Calculations on Ti₂CN (space group Pmmn) with SevenNet-0 (machine-learned potential) yield a volume of the unit cell (Z = 2) of 79.03 Å³.
With GGA-PBEsol, we obtain for ZrTi3S8 (space group P-4m2) a unit cell volume (12 atoms) of 240.7 Å³.
With GGA-PBEsol, we obtain for RbZr₃C₂O₂ (space group R3̄m) a cell volume (hexagonal axes) of 332.4 Å³ and a number of atoms in the cell of 24.
Calculations on PdNi₅Te₆Se₂ (space group R3m) with GGA-PBEsol yield a volume of the conventional unit cell (hexagonal axes) of 862.5 Å³ and a number of atoms in the cell of 42.
With r²SCAN, we obtain for quartz-type BAsO4 (space group P3121) a cell volume (18 atoms) of 186.3 Å³.
Calculations on Zr₂TiCu (space group P4/mmm) with r²SCAN yield a cell volume V (4 atoms) of 74.90 Å³ and a volume per atom of 18.72 Å³.
Calculations on PtAu₂Zn₃ (space group P4/mmm) with GGA-PBEsol yield a cell volume (6 atoms) of 89.22 Å³.
With PET-OMAD-S (machine-learned potential), we obtain for TiPdIn (space group P6₃/mmc) a cell volume V (6 atoms) of 101.0 Å³.
With PET-MAD-S 1.6 (machine-learned potential), we obtain for GaAg₃ (space group Pm3̄m) a unit cell volume of 68.12 Å³ and a number of atoms in the cell of 4.
With r²SCAN, we obtain for ScPdAl₃ (space group Pnma) a cell volume (20 atoms) of 351.8 Å³.
Calculations on In2Ga3N3As2 (space group R3m) with rev-vdW-DF2 yield a unit cell volume (hexagonal axes) of 514.1 Å³ and a number of formula units Z of 3.
Calculations on TaMo6 (space group I4/mmm) with GGA-PBEsol yield a cell volume V (14 atoms) of 218.7 Å³.
With r2SCAN+SOC, we obtain for ThRhP (space group F-43m) a cell volume V (Z = 4) of 262.1 Å³.
Calculations on TlCl (space group Pm-3m) with GGA-PBE yield a conventional cell volume of 58.74 Å³, a number of atoms in the cell of 2 and a volume per atom of 29.37 Å³.
Calculations on Nb₃CrAl₂C₂ (space group P3m1) with GGA-PBEsol yield a volume of the conventional unit cell (Z = 1) of 107.8 Å³.
With r2SCAN+D3(BJ)+SOC, we obtain for In6N3PAs2 (space group P31m) a unit cell volume of 249.9 Å³ and a number of atoms in the cell of 12.